Calculated properties

[r²SCAN] BaBiAlO4 (barium bismuth aluminum oxide) (space group P21/m, no. 11), for T = 300 K: force from third-order IFCs as % of that from second-order IFCs at classical thermal displacements = 16, % of heat-carrying phonon scattering from 4ph processes = 23, percentage of lattice thermal conductivity from wave-like tunnelling = 20
[r²SCAN] V3Se4 (space group C2/m), at 600 K: force from third-order IFCs as % of that from second-order IFCs at classical thermal displacements = 24, % of heat-carrying phonon scattering from 4ph processes = 8, percentage of lattice thermal conductivity from wave-like tunnelling = 5
[r²SCAN] Sr2Bi2O5 (strontium bismuth oxide) (space group P21/m, no. 11), for T = 600 K: force from third-order IFCs as % of that from second-order IFCs at classical thermal displacements = 27, % of heat-carrying phonon scattering from 4ph processes = 12, percentage of lattice thermal conductivity from wave-like tunnelling = 19
[r²SCAN] hexagonal Gd2O2S, for T = 300 K: force from third-order IFCs as % of that from second-order IFCs at classical thermal displacements = 15, % of heat-carrying phonon scattering from 4ph processes = 4, percentage of lattice thermal conductivity from wave-like tunnelling = 1
[r²SCAN] zircon-type YPO4, for T = 600 K: force from third-order IFCs as % of that from second-order IFCs at classical thermal displacements = 18, % of heat-carrying phonon scattering from 4ph processes = 11, percentage of lattice thermal conductivity from wave-like tunnelling = 6
[r²SCAN] Ba2Pt3O8 (barium platinum oxide) (space group R-3m, no. 166), for T = 300 K: force from third-order IFCs as % of that from second-order IFCs at classical thermal displacements = 14, % of heat-carrying phonon scattering from 4ph processes = 3, percentage of lattice thermal conductivity from wave-like tunnelling = 2
[r²SCAN+U] LiCrCl4 (lithium chromium chloride) (space group Imma, no. 74), for T = 300 K: force from third-order IFCs as % of that from second-order IFCs at classical thermal displacements = 19, % of heat-carrying phonon scattering from 4ph processes = 11, percentage of lattice thermal conductivity from wave-like tunnelling = 9
[r²SCAN+rVV10] 1T-SnSe2 (space group P-3m1), at 600 K: force from third-order IFCs as % of that from second-order IFCs at classical thermal displacements = 24, % of heat-carrying phonon scattering from 4ph processes = 9, percentage of lattice thermal conductivity from wave-like tunnelling = 3
[r²SCAN] NiAs-type BaO (space group P63/mmc, no. 194), for T = 300 K: force from third-order IFCs as % of that from second-order IFCs at classical thermal displacements = 16, % of heat-carrying phonon scattering from 4ph processes = 10, percentage of lattice thermal conductivity from wave-like tunnelling = 4
[r²SCAN] CuSb3(PO4)6 (space group R3), at 600 K: force from third-order IFCs as % of that from second-order IFCs at classical thermal displacements = 18, % of heat-carrying phonon scattering from 4ph processes = 37, percentage of lattice thermal conductivity from wave-like tunnelling = 59
[r²SCAN+U] Bi2AlCrO6 (bismuth aluminum chromium oxide) (space group R3, no. 146), for T = 300 K: force from third-order IFCs as % of that from second-order IFCs at classical thermal displacements = 14, % of heat-carrying phonon scattering from 4ph processes = 15, percentage of lattice thermal conductivity from wave-like tunnelling = 12
[r²SCAN+rVV10] rock-salt BaS, for T = 300 K: force from third-order IFCs as % of that from second-order IFCs at classical thermal displacements = 18, % of heat-carrying phonon scattering from 4ph processes = 11, percentage of lattice thermal conductivity from wave-like tunnelling = 1
[r²SCAN] La3BiO3 (lanthanum bismuth oxide) (space group C2/m, no. 12), for T = 600 K: force from third-order IFCs as % of that from second-order IFCs at classical thermal displacements = 23, % of heat-carrying phonon scattering from 4ph processes = 12, percentage of lattice thermal conductivity from wave-like tunnelling = 23